{"compound": "Sr₂Mg₂ZnHg₃Si₄", "space_group": "Cm, No. 8", "system": "Cm atomic arrangement with 50% mixed pairs", "method": "r²SCAN", "calculated band gap [eV]": 0.0}
{"compound": "TiNi5Cu2", "space_group": "I4/mmm", "system": "-0.8% biaxial strain in the (001) plane", "method": "GAM", "calculated band gap [eV]": 0.0}
{"compound": "La₆Mg₂₃Sb", "space_group": "Fm-3m, No. 225", "method": "r²SCAN", "shear modulus [GPa]": 23.0, "Young's modulus [GPa]": 57.7, "Poisson ratio": 0.26, "density [g/cm³]": 3.16, "hydrostatic bulk modulus [GPa]": 39.6, "universal anisotropy index": 0.49}
{"compound": "SrSn₃Se₄", "space_group": "Pm, No. 6", "method": "r2SCAN and r2SCAN+rVV10", "largest Pockels coefficient [pm/V]": 13.6, "largest n3r [pm/V]": 544, "largest n3r over the permittivity along the field [pm/V]": 12.7}
{"compound": "SrLaAgS₃", "space_group": "Pnma, No. 62", "method": "r²SCAN", "band centre from the valence band top (filled shells, S 3p) [eV]": -2.30}
{"compound": "SbOF₃", "space_group": "P-1, No. 2", "method": "r2SCAN+rVV10", "mean Bader charge (Sb) [e]": 3.27, "mean Bader charge (O) [e]": -1.21, "mean Bader charge (F) [e]": -0.69}
{"compound": "MgPtTeO6", "space_group": "P-31c", "system": "at 600 K", "method": "r²SCAN", "frequency below which heat is carried (50%) [cm-1]": 97, "frequency below which heat is carried (90%) [cm-1]": 174}
{"compound": "HfZrSSe₃", "space_group": "P2/m, No. 10", "system": "neutral missing Se atom (site 3 of 3), supercell of 24 atoms", "method": "r2SCAN+D3(BJ)", "mean outward shift of the defect site's first shell of neighbours [Å]": 0.047, "largest shift of a host atom [Å]": 0.108}